Simulation summary

1. TaW6Co (P4/mmm): r2SCAN+rVV10 volume 16 A^3/atom
2. ordered Ba₂.₅Sr₀.₅Au₂ (#12): r2SCAN meta-GGA minimum Ba–Au interatomic distance 3.22 Å, minimum Sr–Au interatomic distance 3.27 Å
3. EuNiCu₂ (#160): r2SCAN meta-GGA net spin moment 1.8 μB/atom
4. Ca(N₃)₂ (calcium diazide) (#70): r2SCAN+rVV10 volume 13 A^3/atom
5. IrIn5 (Pmma): r2SCAN meta-GGA density of states at the Fermi level 0.33 per eV per atom
6. AgZn₂WO₆ (#12): r2SCAN shifted to the HSE06 gap static index of refraction (electronic only) 2.42, electronic contribution to the dielectric constant 5.86, double refraction at long wavelengths 0.453, birefringence Δn at 589 nm 0.751, direct optical absorption onset E_onset at 1 μm⁻¹ 2.01 eV
7. Sr₂CN₂F₂ (#164), +1% axial strain in the [11̄00] direction: DFT (PBEsol) volume 17 A^3/atom
8. K₂NiAs₂ (#63): r2SCAN with spin–orbit coupling (remark: The undoped crystal's own electrons and holes change the coefficient by 10 μV/K or more up to 10¹⁸ per cm³ at 300 K, up to 10²⁰ at 600 K and up to 10²⁰ at 900 K, and the second set's often at heavier doping and lower temperature too. Those values, of which some even have their sign reversed, hang on the gap, and on giving electrons and holes the same relaxation time. r2SCAN usually makes a gap too narrow. HSE06 gives these bands a gap of 1.41 eV) undoped electrical conductivity over relaxation time along the c axis at room temperature 0.014 ×10¹⁸ per Ω m s, undoped electrical conductivity over relaxation time along the c axis at 600 K 0.86 ×10¹⁸ per Ω m s, undoped electrical conductivity over relaxation time along the c axis at 900 K 3.9 ×10¹⁸ per Ω m s
9. LaRu2In2C (P4/mmm): r2SCAN meta-GGA calculated band gap Eg 0.0 eV
10. Na₂AgSb (#63): r2SCAN+rVV10 and r2SCAN average LO phonon energy 19 meV
11. Li4FeN2 (P-1): r2SCAN meta-GGA minimum Fe–N interatomic distance 1.77 Å, minimum Li–N interatomic distance 1.95 Å
12. MgNiRhO₄ (#74): r2SCAN+U net spin moment 0.1 μB/atom
13. Ca₂V₂O₇ (calcium pyrovanadate) (#2), +1.5% axial strain in the [010] direction: DFT (PBEsol) ε(0) 15
14. BeSnP₂ (#122), Al(Be), at the allowed chemical potentials that minimize its formation energy: r2SCAN with HSE06 band edges formation energy in the +1 charge state with the Fermi level at the valence band maximum -0.59 eV, formation energy in the 0 charge state with the Fermi level at the valence band maximum 1.01 eV
15. TaNbIr2Ge2 (Pm): r2SCAN shifted to the HSE06 gap calculated optical absorption onset relative to Eg 0.77 eV, direct optical absorption onset E_onset at 10 μm⁻¹ 2.46 eV, α_dir(589 nm) 0.31 per μm, photovoltaic efficiency limit of a 0.5 μm film from direct optical transitions 12.3 %
16. ScSnNbO₆ (#102), electrons as charge carriers: HSE06 with spin–orbit coupling thermoelectric power at 900 K and a carrier density of 1e+18 cm⁻³ -680 μV K⁻¹, thermoelectric power at 900 K and a carrier density of 1e+19 cm⁻³ -482 μV K⁻¹, thermoelectric power at 900 K and a carrier density of 1e+20 cm⁻³ -288 μV K⁻¹, thermoelectric power at 900 K and a carrier density of 1e+21 cm⁻³ -121 μV K⁻¹
17. AlSnSbO₆ (#163), V(Al), at the allowed chemical potentials that minimize its formation energy: r2SCAN with HSE06 band edges (remark: further charges may be stable) formation energy (EF = Eg/2) 5.93 eV
18. C₅H₉NO₂ (#19): r2SCAN+rVV10 2p-projected electron count per C site in the occupied bands 2.7, occupied C 2p band centre relative to the VBM -4.80 eV, 1s-projected electron count per H site in the occupied bands 0.7, occupied H 1s band centre relative to the VBM -5.42 eV, 2p-projected electron count per O site in the occupied bands 4.7, occupied O 2p band centre relative to the VBM -2.39 eV
19. Ag₂ZnI₄ (silver zinc iodide) (#82): r2SCAN meta-GGA bulk modulus 17 GPa
20. Sr₂ZnO₃ (#62), F(O), on the 4c site with fractional coordinates (0.17, 0.25, 0.77): HSE06 hybrid DFT (remark: further charges may be stable) E(+1/0) - E_VBM 4.27 eV, E_CBM - E(+1/0) 0.03 eV
21. ordered AgTe₁.₅S₀.₅ (#9): HSE06 hybrid DFT calculated band gap Eg 0.4 eV
22. Y2PdZn3 (Pmm2): r2SCAN meta-GGA ε″ (interband, 0.5 eV) 107, ε″ (interband, 0.75 eV) 68, ε″ (interband, 1 eV) 39, ε″ (interband, 1.25 eV) 24, ε″ (interband, 1.5 eV) 17, ε″ (interband, 2 eV) 11
23. SrDy2O4 (Pnma): r2SCAN meta-GGA Vzz(Sr) 2.13 ×10²¹ V/m², Sr-site field-gradient asymmetry parameter 0.85, magnitude of the Sr quadrupole coupling constant 15.7 MHz, highest zero-field quadrupole resonance frequency of the Sr nuclei 2.46 MHz
24. La₄CN (#10): r2SCAN+rVV10 Vzz(C) 0.26 ×10²¹ V/m², C-site field-gradient asymmetry parameter 0.13, Vzz(N) -0.40 ×10²¹ V/m², N-site field-gradient asymmetry parameter 0.51, magnitude of the N quadrupole coupling constant 0.199 MHz, highest zero-field quadrupole resonance frequency of the N nuclei 0.175 MHz
25. PbNiF₆ (#148), (0001) surface, outermost layer a half layer of Ni, subsurface 3 F: r2SCAN+U surface formation energy 0.5 J/m2
26. NaNiZr₂F₁₁ (#12): r2SCAN+U shifted to the HSE06 gap static index of refraction (electronic only) 1.49, electronic contribution to the dielectric constant 2.23, real part of the complex refractive index at 589 nm 1.51, double refraction at long wavelengths 0.030, birefringence Δn at 589 nm 0.033, Vd 68
27. K₃CeU₂S₆ (#12): r2SCAN+rVV10 size of the spin moment per cerium atom with spin-orbit interaction included 1.08 μB, size of the spin moment per uranium atom with spin-orbit interaction included 2.40 μB, total ms (with SOC) 6.76 μB per formula unit
28. AlSF (#156): mTASK calculated band gap Eg 6.5 eV
29. Ag₄HgGe₂Te₇ (#9): MACE-MPA-0+D3(BJ) (machine-learned potential) lowest ω_opt(Γ) (< 0 if imaginary) 15.00 1/cm
30. CaYCuSe2S (Cmcm): r2SCAN with spin–orbit coupling σ/τ at zero doping and T = 600 K 1.4e-05 ×10¹⁸ per Ω m s, σ/τ at zero doping and T = 900 K 0.0020 ×10¹⁸ per Ω m s
31. RbIn₃S₅ (#10), (100) surface, outermost layer a half layer of S, subsurface S and InS: r2SCAN+rVV10 E − E_VBM of occupied surface states 0.42 eV, isotropic part of the surface stress tensor (positive for tension) 0.5 N/m
32. ZrS₂ (zirconium disulphide) (#166), O(S), 6c position, (x, y, z) = (0, 0, 0.21), growth chemical potentials minimizing the defect's E_form: r2SCAN+rVV10 with HSE06 band edges formation energy in the 0 charge state with the Fermi level at the valence band maximum 0.69 eV